Simulation summary

La2MnTiO6 (space group P21/c) / r2SCAN+U / magnetic moment per formula unit: 0.00 μB
monoclinic AgTa3Si (space group #5) / r2SCAN (remark: the magnetic order is undecided) / magnetic moment per formula unit: 0.08 μB
monoclinic Hf3Na4Se14 (space group #15) / r2SCAN+rVV10 / magnetic moment per formula unit: 0.00 μB
orthorhombic NiSc2As (space group #26) / r2SCAN / magnetic moment per formula unit: 0.00 μB